According to r2SCAN, intermetallic Sc$_2$ZrIr$_2$ (P$\bar{3}$m1, trigonal) has a worst-axis ρ$_{0λ}$ of 14.4 ×10⁻¹⁶ Ω m².
At the HSE06 level, the strontium gadolinium tungsten oxide Sr$_2$GdWO$_6$ (C2/m, monoclinic) shows a maximum absolute site-projected moment within Gd spheres of 6.85 μB and a maximum absolute site-projected moment within W spheres of 0.41 μB.
At the r2SCAN level, intermetallic La$_3$Mg$_2$Zn$_9$ (Immm, orthorhombic) shows a worst-axis ρ$_{0λ}$ of 35.7 ×10⁻¹⁶ Ω m².
According to r²SCAN+rVV10, the yttrium manganese boride YMnB (P4/nmm, tetragonal) has a stiffness matrix element C$_{11}$ of 163 GPa, a stiffness matrix element C$_{12}$ of 57.0 GPa, a stiffness matrix element C$_{13}$ of 41.3 GPa, a stiffness matrix element C$_{33}$ of 122 GPa, a stiffness matrix element C$_{44}$ of 45.8 GPa and a stiffness matrix element C$_{66}$ of 87.6 GPa.
At the PBEsol+U level, inverse spinel cobalt gallate (Imma, orthorhombic) (remark: on the crystal relaxed again in that, with a U of 3.32 eV on Co) shows an ε$_s$ of 11.4. Experimentally, CoGa2O4 (spinel, Fd-3m) has a static permittivity of 9.2 (single crystal, 0.2-9.2 GHz).
According to r2SCAN, Ba2Ni2Au (Immm) has a modulus of rigidity (G) of 13.4 GPa, an elastic modulus (E) of 34.8 GPa, a Poisson's ratio of 0.30, a theoretical density of 8.00 g cm⁻³, an incompressibility K of 19.3 GPa and an elastic anisotropy (universal index) of 4.7.
According to HSE06, TiZnCu$_2$Te$_4$ (P-42m) has a magnetic moment per atom of 0.00 Bohr magnetons per atom.
According to r2SCAN, the yttrium nickel arsenide Y$_2$NiAs$_2$ (P6$_3$/mmc, hexagonal) has a lightness (L*) of 70, a color coordinate a* of 0.00, a b* coordinate in CIELAB colour space of 5 and a C* value in CIELAB color space of 5.
According to r2SCAN, the platinum germanide Pt$_2$Ge (P4/nmm, tetragonal) has a 5d-projected electron count per Pt site in the occupied bands of 9.0, a barycentre of the filled part of the Pt 5d band referenced to the Fermi energy of -3.85 eV, a 4s-projected electron count per Ge site in the occupied bands of 1.4, a barycentre of the filled part of the Ge 4s band referenced to the Fermi energy of -10.10 eV, a 4p-projected electron count per Ge site in the occupied bands of 2.7 and a barycentre of the filled part of the Ge 4p band referenced to the Fermi energy of -5.36 eV.
At the HSE06 level, the indium aluminum silicide InAlSi$_2$ (P4/mmm, tetragonal) (remark: doubtful: it relaxed to a cell whose proportions differ from the given one's by over 8%) shows an E$_f$ of 0.39 eV per atom.
According to r2SCAN, Ca$_4$As$_2$S (I$\bar{4}$2d, tetragonal) has a first moment of the normalized calcium partial phonon density of states of 170 1/cm, a first moment of the normalized arsenic partial phonon density of states of 140 1/cm and a first moment of the normalized sulfur partial phonon density of states of 173 1/cm.
According to r²SCAN+rVV10, chalcopyrite CdSnSb$_2$ has a modulus of rigidity (G) of 20.1 GPa, an elastic modulus (E) of 52.4 GPa, a Poisson's ratio of 0.31, a theoretical density of 5.73 g cm⁻³, an incompressibility K of 44.9 GPa and an elastic anisotropy (universal index) of 0.70.
At the r²SCAN+rVV10 level, La4BiSbN (Cmcm) shows a calculated energy gap of 0.00 eV.
According to r²SCAN+U, calcium ferrite-type NaTi$_2$O$_4$ has a μ$_{0M}$ of 0.16 T and a Fermi-level spin polarization of 100 %.
At the r2SCAN level, intermetallic LaPdPt$_2$Al$_2$ (P$\bar{3}$m1, trigonal) shows a volume-specific absorption cross-section σ$_{abs}$/V of a small sphere in H₂O (400–700 nm) of 23 μm²/μm³ and a volume-specific absorption cross-section σ$_{abs}$/V of a small sphere in H₂O (700–1350 nm) of 4.3 μm²/μm³.
At the r2SCAN level, Fe3Al (P2/m) shows a minimum Fe–Fe interatomic distance of 2.47 Å and a Fe–Al nearest-neighbor distance of 2.53 Å.
According to r²SCAN + SOC, CsPbBr3 (P4/mbm) has an intrinsic Seebeck coefficient at 600 K of -11 uV/K and an intrinsic Seebeck coefficient at 900 K of -18 uV/K.
At the r²SCAN+rVV10 level, the (01$\bar{1}$8) facet of CuPt-ordered GaAlAs$_2$ shows a surface energy of 0.92 J m-2.
According to r2SCAN, KLuW (C2/c, monoclinic) has a modulus of rigidity (G) of 36.8 GPa, an elastic modulus (E) of 98.9 GPa, a Poisson's ratio of 0.34, a theoretical density of 7.64 g cm⁻³, an incompressibility K of 103 GPa and an elastic anisotropy (universal index) of 4.0.
At the r2SCAN level, the scandium sulfide Sc$_2$S (R$\bar{3}$m, rhombohedral) shows a bulk elastic modulus of 76 GPa.
At the r2SCAN level, La(SO4)Cl (P21/c) shows a root-mean-square displacement of chlorine atoms along a at 298 K of 0.104 Å, an rms vibrational amplitude of Cl in the b direction at 298 K of 0.109 Å, an rms vibrational amplitude of chlorine in the c direction at 298 K of 0.107 Å, a root-mean-square displacement of oxygen atoms along a at 298 K of 0.110 Å, an rms vibrational amplitude of O in the b direction at 298 K of 0.118 Å and an rms vibrational amplitude of oxygen in the c direction at 298 K of 0.133 Å.
At the r²SCAN+U level, the cerium ruthenium bromide Ce$_6$RuBr$_{10}$ (P$\bar{1}$, triclinic) shows a theoretical density of 4.73 g cm⁻³.
At the r²SCAN + SOC level, electrons in LaPtSbO6 (P312) shows a S (300 K, doping 1e+18 cm⁻³) of -664 uV/K, a S (300 K, doping 1e+19 cm⁻³) of -467 uV/K, a S (300 K, doping 1e+20 cm⁻³) of -280 uV/K and a S (300 K, doping 1e+21 cm⁻³) of -136 uV/K.
According to HSE06, the strontium copper oxide SrCu$_2$O$_3$ (Cmmm, orthorhombic) has a calculated minimum vertical gap between the valence and conduction bands of 3.52 eV.